DFT results

tetragonal Ge1 K2 Te4 Zn1 (space group I-42m) / r2SCAN+rVV10 / cell volume (Z = 2) 501.6 Å³ / volume per atom 31.35 Å³
trigonal Ag2 Hg7 Nb2 Pb5 S4 (space group P3m1) / GGA-PBEsol / cell volume (Z = 1) 452.4 Å³